Calculated properties

NiPd3Au7 (Cm), u: 7.2, double counting: fixed, bands: r2scan, kelvin: 600
functional: r2SCAN+DMFT at 600 K with U = 7.2 eV and a fixed double counting, paramagnetic
paramagnet's gap by DMFT: 0.0 eV
paramagnet's largest lasting local moment along one axis by DMFT: 0.63 μB
largest instantaneous local moment along one axis by DMFT: 1.01 μB

Cr<sub>3</sub>TlS<sub>5</sub> (C2/m)
functional: PBEsol+DMFT at 600 K with a fixed double counting, paramagnetic
paramagnet's gap by DMFT: 0.7 eV
largest instantaneous local moment along one axis by DMFT: 3.32 μB
lasting local moment by DMFT: 3.09 μB

ZnPd<sub>2</sub>Ni (I4/mmm), double counting: fixed, kelvin: 600
functional: PBEsol+DMFT at 600 K with a fixed double counting, paramagnetic
paramagnet's gap by DMFT: 0.0 eV
mass enhancement by DMFT: 2.10
electronic heat capacity coefficient γ by DMFT, per formula unit: 17.3 mJ/(mol K²)
paramagnet's largest lasting local moment along one axis by DMFT: 0.60 μB
largest instantaneous local moment along one axis by DMFT: 1.01 μB

Co<sub>9</sub>MnZrTm<sub>5</sub>Si<sub>2</sub> (P3m1), double counting: fixed, bands: pbesol, kelvin: 600
functional: PBEsol+DMFT at 600 K with a fixed double counting, paramagnetic
remark: 4f levels left out; 4f moments left out
paramagnet's gap by DMFT: 0.0 eV
mass enhancement by DMFT: 1.69
electronic heat capacity coefficient γ by DMFT, per formula unit: 77.9 mJ/(mol K²)
lasting local moment by DMFT: 1.80 μB
instantaneous local moment by DMFT: 2.64 μB

Ti<sub>4</sub>SiC<sub>2</sub> (P6<sub>3</sub>/mmc), double counting: fixed, bands: r2scan, kelvin: 600
functional: r2SCAN+DMFT at 600 K with a fixed double counting, paramagnetic
paramagnet's gap by DMFT: 0.0 eV
mass enhancement by DMFT: 1.13
lasting local moment by DMFT: 0.11 μB
instantaneous local moment by DMFT: 1.556 μB

Na2CoSn5 (C2), double counting: fixed, bands: pbesol, kelvin: 600
functional: PBEsol+DMFT at 600 K with a fixed double counting, paramagnetic
paramagnet's gap by DMFT: 0.0 eV
mass enhancement by DMFT: 1.32
electronic heat capacity coefficient γ by DMFT, per formula unit: 11.7 mJ/(mol K²)
paramagnet's largest lasting local moment along one axis by DMFT: 0.42 μB
largest instantaneous local moment along one axis by DMFT: 1.42 μB

ThMn2GaGe (I4mm), double counting: fixed, kelvin: 600
functional: r2SCAN+DMFT at 600 K with a fixed double counting, paramagnetic
paramagnet's gap by DMFT: 0.0 eV
paramagnet's largest lasting local moment along one axis by DMFT: 3.03 μB
largest instantaneous local moment along one axis by DMFT: 3.33 μB

Fe<sub>2</sub>Ti<sub>4</sub>Mg (I4/mmm), double counting: fixed, bands: r2scan, kelvin: 600
functional: r2SCAN+DMFT at 600 K with a fixed double counting, paramagnetic
paramagnet's gap by DMFT: 0.0 eV
mass enhancement by DMFT: 1.29
electronic heat capacity coefficient γ by DMFT, per formula unit: 31.7 mJ/(mol K²)
paramagnet's largest lasting local moment along one axis by DMFT: 0.28 μB
largest instantaneous local moment along one axis by DMFT: 1.72 μB

Al<sub>2</sub>Fe<sub>3</sub>Ge<sub>4</sub> (Cmcm)
functional: PBEsol+DMFT at 600 K with a fixed double counting, paramagnetic
paramagnet's gap by DMFT: 0.0 eV
mass enhancement by DMFT: 1.50
electronic heat capacity coefficient γ by DMFT, per formula unit: 20.7 mJ/(mol K²)
instantaneous local moment by DMFT: 1.771 μB
lasting local moment by DMFT: 0.43 μB

CoV<sub>8</sub> (R-3), double counting: fixed, bands: pbesol, kelvin: 600
functional: PBEsol+DMFT at 600 K with a fixed double counting, paramagnetic
paramagnet's gap by DMFT: 0.0 eV
mass enhancement by DMFT: 1.28
electronic heat capacity coefficient γ by DMFT, per formula unit: 30.7 mJ/(mol K²)
paramagnet's largest lasting local moment along one axis by DMFT: 0.25 μB
largest instantaneous local moment along one axis by DMFT: 1.89 μB

SnCo<sub>3</sub>Sc<sub>3</sub>Ge<sub>2</sub> (P-62m), double counting: fixed, kelvin: 300
functional: PBEsol+DMFT at 300 K with a fixed double counting, paramagnetic
paramagnet's gap by DMFT: 0.0 eV
mass enhancement by DMFT: 2.40
electronic heat capacity coefficient γ by DMFT, per formula unit: 58.7 mJ/(mol K²)
paramagnet's largest lasting local moment along one axis by DMFT: 0.50 μB
largest instantaneous local moment along one axis by DMFT: 1.52 μB

ZrCo4In (F-43m), double counting: fixed, bands: pbesol, kelvin: 600
functional: PBEsol+DMFT at 600 K with a fixed double counting, paramagnetic
paramagnet's gap by DMFT: 0.0 eV
mass enhancement by DMFT: 1.70
electronic heat capacity coefficient γ by DMFT, per formula unit: 36.7 mJ/(mol K²)
paramagnet's largest lasting local moment along one axis by DMFT: 0.44 μB
largest instantaneous local moment along one axis by DMFT: 1.51 μB

V11Mn8Al5 (Cmmm), double counting: fixed, bands: r2scan, kelvin: 600
functional: r2SCAN+DMFT at 600 K with a fixed double counting, paramagnetic
paramagnet's gap by DMFT: 0.0 eV
paramagnet's largest lasting local moment along one axis by DMFT: 0.97 μB
largest instantaneous local moment along one axis by DMFT: 2.19 μB

WMn2Al2Si4 (I4/mmm), double counting: fixed, bands: pbesol, kelvin: 600
functional: PBEsol+DMFT at 600 K with a fixed double counting, paramagnetic
paramagnet's gap by DMFT: 0.0 eV
mass enhancement by DMFT: 1.43
electronic heat capacity coefficient γ by DMFT, per formula unit: 9.7 mJ/(mol K²)
lasting local moment by DMFT: 0.27 μB
largest instantaneous local moment along one axis by DMFT: 1.80 μB

Fe<sub>4</sub>KSb<sub>12</sub> (Im-3), double counting: fixed, kelvin: 600
functional: PBEsol+DMFT at 600 K with a fixed double counting, paramagnetic
paramagnet's gap by DMFT: 0.0 eV
mass enhancement by DMFT: 1.80
electronic heat capacity coefficient γ by DMFT, per formula unit: 160.2 mJ/(mol K²)
lasting local moment by DMFT: 0.90 μB
instantaneous local moment by DMFT: 1.83 μB

ScPd4Al3 (R-3m)
functional: PBEsol+DMFT at 600 K with a fixed double counting, paramagnetic
paramagnet's gap by DMFT: 0.0 eV
mass enhancement by DMFT: 1.01
electronic heat capacity coefficient γ by DMFT, per formula unit: 7.1 mJ/(mol K²)
largest instantaneous local moment along one axis by DMFT: 0.72 μB
paramagnet's largest lasting local moment along one axis by DMFT: 0.02 μB

Cr<sub>3</sub>P (I-4), u: 4.5, j: 0.35, double counting: fixed, bands: r2scan, kelvin: 600
functional: r2SCAN+DMFT at 600 K with U = 4.5 eV, J = 0.35 eV and a fixed double counting, paramagnetic
paramagnet's gap by DMFT: 0.0 eV
mass enhancement by DMFT: 1.25
electronic heat capacity coefficient γ by DMFT, per formula unit: 12.8 mJ/(mol K²)
paramagnet's largest lasting local moment along one axis by DMFT: 0.18 μB
largest instantaneous local moment along one axis by DMFT: 1.81 μB

La2Co17 (R-3m), double counting: fixed, bands: pbesol, kelvin: 600
functional: PBEsol+DMFT at 600 K with a fixed double counting, paramagnetic
paramagnet's gap by DMFT: 0.0 eV
mass enhancement by DMFT: 2.23
electronic heat capacity coefficient γ by DMFT, per formula unit: 361.7 mJ/(mol K²)
paramagnet's largest lasting local moment along one axis by DMFT: 0.90 μB
largest instantaneous local moment along one axis by DMFT: 1.65 μB

Co13Ni2 (P-1)
functional: PBEsol+DMFT at 600 K with a fixed double counting, paramagnetic
paramagnet's gap by DMFT: 0.0 eV
mass enhancement by DMFT: 3.55
electronic heat capacity coefficient γ by DMFT, per formula unit: 708.6 mJ/(mol K²)
largest instantaneous local moment along one axis by DMFT: 1.73 μB
paramagnet's largest lasting local moment along one axis by DMFT: 1.21 μB

RuNdSi<sub>2</sub> (P2<sub>1</sub>/m)
functional: r2SCAN+DMFT at 600 K with a fixed double counting, paramagnetic
remark: 4f levels left out; 4f moments left out
paramagnet's gap by DMFT: 0.0 eV
mass enhancement by DMFT: 1.03
electronic heat capacity coefficient γ by DMFT, per formula unit: 3.9 mJ/(mol K²)
instantaneous local moment by DMFT: 1.4 μB
lasting local moment by DMFT: 0.01 μB

V2C18SbTe3 (P-3m1), double counting: fixed, bands: pbesol, kelvin: 600
functional: PBEsol+DMFT at 600 K with a fixed double counting, paramagnetic
paramagnet's gap by DMFT: 0.0 eV
mass enhancement by DMFT: 1.91
electronic heat capacity coefficient γ by DMFT, per formula unit: 40.4 mJ/(mol K²)
paramagnet's largest lasting local moment along one axis by DMFT: 1.32 μB
largest instantaneous local moment along one axis by DMFT: 2.23 μB

CoSr<sub>2</sub>N<sub>2</sub> (I4/mmm)
functional: PBEsol+DMFT at 600 K with a fixed double counting, paramagnetic
paramagnet's gap by DMFT: 0.4 eV
largest instantaneous local moment along one axis by DMFT: 2.31 μB
paramagnet's largest lasting local moment along one axis by DMFT: 2.17 μB

PdCoAs (P-62m)
functional: PBEsol+DMFT at 600 K with a fixed double counting, paramagnetic
paramagnet's gap by DMFT: 0.0 eV
mass enhancement by DMFT: 1.39
electronic heat capacity coefficient γ by DMFT, per formula unit: 3.5 mJ/(mol K²)
largest instantaneous local moment along one axis by DMFT: 1.41 μB
paramagnet's largest lasting local moment along one axis by DMFT: 0.19 μB

CoPdZn2 (Fm-3m), double counting: fixed, bands: r2scan, kelvin: 600
functional: r2SCAN+DMFT at 600 K with a fixed double counting, paramagnetic
paramagnet's gap by DMFT: 0.0 eV
paramagnet's largest lasting local moment along one axis by DMFT: 0.37 μB
largest instantaneous local moment along one axis by DMFT: 1.33 μB